DFT results

With Stillinger-Weber (force field), we obtain for Hg2Cd3Se5 in R3m a cell volume (hexagonal axes, 30 atoms) of 836.0 Å³. Calculations on Ni5RuPt4 in P4/mmm with r2SCAN yield a cell volume (10 atoms) of 128.6 Å³ and a volume per atom of 12.86 Å³. Calculations on L21 Ni2VGa with r2SCAN yield a cell volume (Z = 4) of 189.3 Å³. Calculations on Zr9Mo4Ir in P6_3/mmc with r2SCAN yield a cell volume (28 atoms) of 577.1 Å³ and a volume per atom of 20.61 Å³. Calculations on ZrSe in Cmcm with PBEsol yield a cell volume (Z = 4) of 154.1 Å³ and a volume per atom of 19.26 Å³. With SevenNet-l3i5 (machine-learned potential), we obtain for Cd3MgZn2Te6 in P31m a cell volume of 406.3 Å³ and a number of formula units Z of 1. With r2SCAN, we obtain for Sn7Ir3O20 in Cmmm a cell volume of 703.8 Å³ and a number of atoms in the cell of 60. With LDA, we obtain for InAlS3 in Cc a cell volume of 450.3 Å³, a number of formula units Z of 4 and a volume per atom of 22.51 Å³. With HSE06, we obtain for Ba16PtW7O40 in Cm a cell volume of 1965 Å³ and a number of atoms in the cell of 128. With r²SCAN+rVV10, we obtain for BaCaCl8 in C2/m a cell volume of 584.0 Å³ and a number of atoms in the cell of 20. Calculations on BaAl2B2O7 in Cmcm with HSE06 yield a cell volume (Z = 4) of 574.7 Å³. With vdW-DF2, we obtain for NaSbO2 in C2/c a cell volume of 262.6 Å³ and a number of atoms in the cell of 16. With MEAM (force field), we obtain for NiCu3 in R-3m a cell volume (hexagonal axes) of 138.8 Å³ and a number of atoms in the cell of 12. With PBEsol, we obtain for SrPtO3 in P6322 a cell volume (Z = 2) of 151.7 Å³. Calculations on RuNi2Ge3 in P4/mmm with SOGGA yield a cell volume of 76.44 Å³ and a number of atoms in the cell of 6. With PBEsol, we obtain for SbTe4 in P4/mcc a cell volume of 310.9 Å³ and a number of atoms in the cell of 10. With r2SCAN, we obtain for LiNbRhAl in F-43m a cell volume of 229.6 Å³, a number of atoms in the cell of 16 and a volume per atom of 14.35 Å³. Calculations on NaErSe2 in R-3m with r2SCAN yield a cell volume (hexagonal axes, 12 atoms) of 300.1 Å³. Calculations on VAs in I4_1md with rev-vdW-DF2 yield a cell volume (Z = 4) of 120.3 Å³. Calculations on Sc3Al in P6_3/mmc with r2SCAN yield a cell volume (8 atoms) of 174.0 Å³. Calculations on Cu2P in P4/nmm with PBEsol yield a cell volume of 75.77 Å³ and a number of formula units Z of 2. Calculations on Sc2SiTe in R-3m with r²SCAN+rVV10 yield a cell volume (hexagonal axes) of 275.0 Å³ and a number of atoms in the cell of 12. With r2SCAN, we obtain for Ta3Sn2B4 in Immm a cell volume of 246.1 Å³ and a number of atoms in the cell of 18. With PBE, we obtain for PbPt2Te3 in P3m1 a cell volume of 160.0 Å³ and a number of atoms in the cell of 6.